First-principles data

[GW (G₀W₀@HSE06)] AgO₁₄P₄Ru₂ (space group P1̄): Z(VBM) = 0.69, renormalisation factor Z at the conduction-band minimum = 0.70
[r²SCAN] ErGe₂Ni (space group Cmcm): unscreened Drude plasma energy = 4.70 eV, smallest principal Drude plasma energy ħω_p = 3.63 eV, lowest volume plasmon energy E_p = 16.77 eV, percentage of solar radiation absorbed by an opaque slab = 44 %, daylight transmission at 10 nm thickness = 28 %, spectral width of the indefinite-permittivity range = 0.00 eV
[r2SCAN+U and HSE06] Ni2(O3)(SO4) (space group Pmn21): highest LO frequency of the IR-active modes = 1224 cm⁻¹
[r2SCAN+U] Mn3O5F (space group P2/m): Fermi-level DOS projected onto Mn 3d orbitals (per eV per Mn atom) = 0.28, Fermi-level DOS projected onto O 2p orbitals (per eV per O atom) = 0.087, Fermi-level DOS projected onto F 2p orbitals (per eV per F atom) = 0.055